DFT results

crystal & symmetry & case & functional & remark & result \\
\hline
La4Mg intermetallic & R-3m & - & r²SCAN & - & ħω_p (intraband, unscreened) 3.18 eV; smallest eigenvalue of the unscreened plasma frequency tensor 3.12 eV; energy of the lowest-lying plasmon 10.02 eV; LSPR quality factor −ε′/ε″ (λ = 633 nm) 0.74; solar absorptance αs (opaque) 30 %; luminous transmittance of a 10 nm thick film 21 % \\
Fr2ZnF5 (francium zinc fluoride) & P4/mmm & uniaxial strain ∥ [110]: +2% & r²SCAN & - & lowest q = 0 optical phonon frequency ν_opt (minus sign if imaginary) 42.61 cm-1 \\
Ba2Pt4Sn3As (barium platinum tin arsenide) & P-4m2 & - & r²SCAN & - & real part of the dielectric constant at a wavelength of 633 nm -8.6; imaginary part of the relative permittivity at 633 nm 13 \\
Li2DyNpO6 & R-3 & - & r²SCAN & 4f levels left out & energy above the ground-state hull 65 meV/atom; density 6.77 g cm⁻³ \\
CdMn2O4 (cadmium manganese oxide) & Fddd & - & r2SCAN+U & - & E_form -1.85 eV per atom \\
SrLa5P6 (strontium lanthanum phosphide) & C2/m & - & r2SCAN+rVV10 & - & ħω_p (intraband, unscreened) 2.40 eV; smallest eigenvalue of the unscreened plasma frequency tensor 2.32 eV; energy of the lowest-lying plasmon 10.58 eV; solar absorptance αs (opaque) 69 %; luminous transmittance of a 10 nm thick film 54 %; energy width ΔE of the hyperbolic window 0.00 eV \\
TiGeMoO6 & P-31c & - & HSE & - & computed electronic band gap 1.58 eV \\
TlCoZrS3 (thallium cobalt zirconium sulfide) & P2_1/m & - & r²SCAN & - & modulus of the Co atomic spin moment with SO coupling 1.75 μ_B \\
MoFe5 intermetallic & F-43m & - & r²SCAN & - & σ_abs/V for a small spherical nanoparticle in water at λ = 400–700 nm 11 μm²/μm³; σ_abs/V for a small spherical nanoparticle in water at λ = 700–1350 nm 3.8 μm²/μm³ \\
Ba3Si6O12N2 & P-3 & - & HSE & - & mean atomic volume 13.9 Å³/atom \\
SrFe2As2 (strontium iron arsenide) & I4/mmm & - & rev-vdW-DF2 & - & E_form -0.59 eV per atom \\
C10H4N2S2 & P2_1/c & - & DD-r2SCANH & - & computed electronic band gap 3.71 eV \\